Computed values

Cu11Co (space group C2/m) by PBEsol → volume of the unit cell (24 atoms) 269.4 Å³, volume per atom 11.23 Å³
CdMg3S3Se (space group Cm) by PET-MAD-S 1.6 (machine-learned potential) → unit cell volume 387.2 Å³, number of atoms in the cell 16
InCsH4 (space group F-43m) by SCAN0 → cell volume 533.6 Å³, number of atoms in the cell 24
AgNi4Sb (space group C2/m) by r2SCAN → volume of the unit cell (Z = 2) 156.1 Å³
HgMgPb2S4 (space group Pmm2) by PBEsol → unit cell volume 179.8 Å³, number of formula units Z 1
PbCo3MnSi3 (space group R3) by MACE-MPA-0 (machine-learned potential) → cell volume (hexagonal axes) 313.1 Å³, number of formula units Z 3
SnZn2Mg2GeO8 (space group C2/m) by HSE12 → unit-cell volume 302.2 Å³, number of formula units Z 2, volume per atom 10.79 Å³
white tin (Sn) by r2SCAN → cell volume (4 atoms) 110.4 Å³, volume per atom 27.60 Å³
Li2Co2VO8As (space group Amm2) by r2SCAN+U → unit cell volume 299.3 Å³, number of atoms in the cell 28, volume per atom 10.69 Å³
CuPt-ordered In2PAs by r2SCAN+D3(BJ) → volume of the unit cell (hexagonal axes) 319.2 Å³, number of formula units Z 3
Ni2PtMo (space group I-4m2) by r2SCAN+rVV10 → volume of the unit cell 101.7 Å³, number of formula units Z 2, volume per atom 12.71 Å³
Ge5V6O25 (space group R-3) by r2SCAN → conventional cell volume (hexagonal axes, Z = 3) 1686 Å³, volume per atom 15.61 Å³